Simulation summary

- Sr4MgAg (space group P4/mmm): AM05 unit cell volume 233.5 Å³, number of formula units Z 1
- MoReS6 (space group P4/m, tetragonal): DFT-PBEsol unit cell volume (8 atoms) 161.8 Å³